Task: estimate the DFT-r2SCAN result for Fe₂Ni₉Au (P4/mmm).
Answer: magnitude of the Fe spin magnetic moment with spin-orbit coupling 3.13 μB and net spin magnetisation including spin-orbit coupling 12.10 μB per formula unit

Q: What does r2SCAN+rVV10 give for Tl₃La₂NpTe₆ (C2/m)?
A: The magnitude of the Np spin magnetic moment with spin-orbit coupling is 3.71 μB.

Task: estimate the DFT-r2SCAN result for Na₄AgPu₃S₈ (R3̄m).
Answer: magnitude of the Pu spin magnetic moment with spin-orbit coupling 4.11 μB and net spin magnetisation including spin-orbit coupling 12.55 μB per formula unit

Q: What does r2SCAN+rVV10 give for La₃YSb₂ (Immm)?
A: The magnitude of the La spin magnetic moment with spin-orbit coupling is 0.24 μB, the magnitude of the Y spin magnetic moment with spin-orbit coupling is 0.36 μB and the net spin magnetisation including spin-orbit coupling is 2.14 μB per formula unit.

Task: estimate the DFT-r2SCAN result for Ca2MnIr3Si4 (P-4m2).
Answer: magnitude of the Mn spin magnetic moment with spin-orbit coupling 3.09 μB

Task: estimate the r2SCAN+rVV10 result for PtVS4 (P1).
Answer: magnitude of the V spin magnetic moment with spin-orbit coupling 0.97 μB

Task: estimate the DFT-r2SCAN result for IrPtCu2 (R-3m).
Answer: magnitude of the Ir spin magnetic moment with spin-orbit coupling 0.00 μB and net spin magnetisation including spin-orbit coupling 0.00 μB per formula unit

Q: What does r2SCAN+U give for CrSnO(BO₃) (Pnma)?
A: The magnitude of the Cr spin magnetic moment with spin-orbit coupling is 2.39 μB.

Task: estimate the DFT-r2SCAN result for Li4MnU3Se8 (R-3m).
Answer: magnitude of the Mn spin magnetic moment with spin-orbit coupling 4.48 μB, magnitude of the U spin magnetic moment with spin-orbit coupling 2.28 μB and net spin magnetisation including spin-orbit coupling 2.68 μB per formula unit

Task: estimate the r2SCAN+U+rVV10 result for MnGa2I4Br4 (C2/m).
Answer: magnitude of the Mn spin magnetic moment with spin-orbit coupling 4.55 μB

Q: What does DFT-r2SCAN give for AuAlCr4S8 (F-43m)?
A: The magnitude of the Cr spin magnetic moment with spin-orbit coupling is 2.74 μB.

Task: estimate the r2SCAN+U+rVV10 result for CoPa₆Cl₁₅ (Im3̄m).
Answer: magnitude of the Co spin magnetic moment with spin-orbit coupling 0.15 μB, magnitude of the Pa spin magnetic moment with spin-orbit coupling 0.88 μB and net spin magnetisation including spin-orbit coupling 1.86 μB per formula unit

Task: estimate the r2SCAN+rVV10 result for Na₄MnNp₃Se₈ (R3̄m).
Answer: magnitude of the Mn spin magnetic moment with spin-orbit coupling 4.50 μB and magnitude of the Np spin magnetic moment with spin-orbit coupling 3.35 μB

Task: estimate the r2SCAN+rVV10 result for Cs₂SrEuSb₂ (P4̄m2).
Answer: magnitude of the Eu spin magnetic moment with spin-orbit coupling 6.92 μB

Task: estimate the r2SCAN+rVV10 result for TlEuCl₃ (Cmcm).
Answer: magnitude of the Eu spin magnetic moment with spin-orbit coupling 6.81 μB and net spin magnetisation including spin-orbit coupling 6.98 μB per formula unit

Q: What does r2SCAN+U give for Ba₃PbFe₂O₉ (P3̄m1)?
A: The magnitude of the Fe spin magnetic moment with spin-orbit coupling is 3.57 μB and the net spin magnetisation including spin-orbit coupling is 8.00 μB per formula unit.

Task: estimate the r2SCAN+U result for FeU₃(PO₄)₆ (R3).
Answer: magnitude of the Fe spin magnetic moment with spin-orbit coupling 4.12 μB, magnitude of the U spin magnetic moment with spin-orbit coupling 0.82 μB and net spin magnetisation including spin-orbit coupling 7.79 μB per formula unit

Task: estimate the r2SCAN+U result for FrMn2F6 (Fd-3m).
Answer: magnitude of the Mn spin magnetic moment with spin-orbit coupling 3.87 μB and net spin magnetisation including spin-orbit coupling 9.00 μB per formula unit

Task: estimate the r2SCAN+rVV10 result for KBiCuBr6 (C2).
Answer: magnitude of the Cu spin magnetic moment with spin-orbit coupling 0.52 μB

Q: What does DFT-r2SCAN give for V₆PtSn (Pm3̄)?
A: The magnitude of the V spin magnetic moment with spin-orbit coupling is 0.87 μB.

Task: estimate the r2SCAN+rVV10 result for SrPu4S8 (C2/m).
Answer: magnitude of the Pu spin magnetic moment with spin-orbit coupling 4.17 μB and net spin magnetisation including spin-orbit coupling 17.38 μB per formula unit

Task: estimate the DFT-r2SCAN result for WMoCo₆ (P6̄m2).
Answer: magnitude of the Co spin magnetic moment with spin-orbit coupling 1.18 μB

Q: What does r2SCAN+U+rVV10 give for Rb2MnI6 (Fm-3m)?
A: The magnitude of the Mn spin magnetic moment with spin-orbit coupling is 4.16 μB and the net spin magnetisation including spin-orbit coupling is 3.44 μB per formula unit.

Task: estimate the r2SCAN+rVV10 result for Bi₃CrSe₆ (P2₁/m).
Answer: magnitude of the Cr spin magnetic moment with spin-orbit coupling 2.95 μB

Q: What does r2SCAN+U give for Na₂CoAuO₄ (Amm2)?
A: The magnitude of the Co spin magnetic moment with spin-orbit coupling is 1.69 μB.

Task: estimate the r2SCAN+U+rVV10 result for BaHgMnBr₄ (P2₁/m).
Answer: magnitude of the Mn spin magnetic moment with spin-orbit coupling 4.38 μB

Q: What does DFT-r2SCAN give for Gd₂WO₆ (P2/c)?
A: The magnitude of the Gd spin magnetic moment with spin-orbit coupling is 6.83 μB.

Task: estimate the DFT-r2SCAN result for uranium oxide telluride (P4/nmm).
Answer: magnitude of the U spin magnetic moment with spin-orbit coupling 1.68 μB and net spin magnetisation including spin-orbit coupling 1.95 μB per formula unit

Q: What does DFT-r2SCAN give for CrRh4IrGa2 (P4/mmm)?
A: The magnitude of the Cr spin magnetic moment with spin-orbit coupling is 2.51 μB.

Task: estimate the r2SCAN+rVV10 result for KTlCuBr4 (P21/m).
Answer: magnitude of the Cu spin magnetic moment with spin-orbit coupling 0.42 μB

Q: What does DFT-r2SCAN give for Ba2LaNpO6 (P21/c)?
A: The magnitude of the Np spin magnetic moment with spin-orbit coupling is 1.69 μB.

Task: estimate the DFT-r2SCAN result for Ti4ZnBi2 (I4/mcm).
Answer: magnitude of the Ti spin magnetic moment with spin-orbit coupling 0.92 μB and net spin magnetisation including spin-orbit coupling 4.89 μB per formula unit